Simulation summary

Crystal & Symmetry & Method & Reflectivity (450 nm) [%] & Reflectivity (550 nm) [%] & Reflectivity (633 nm) [%] & Reflectivity (650 nm) [%] \\
\hline
Hf2Pd3Pt3 & Pmmm & DFT (r2SCAN) & 62 & 61 & 59 & 58 \\
La$_2$Cd$_3$Sn$_3$ intermetallic & Pmmm & DFT (r2SCAN) & 62 & 67 & 71 & 71 \\
TiTa$_2$Nb$_3$ intermetallic & C2/m & DFT (r2SCAN) & 50 & 46 & 55 & 59 \\
Sc8C3OSe4 & R-3m & DFT (r2SCAN) & 33 & 36 & 32 & 31 \\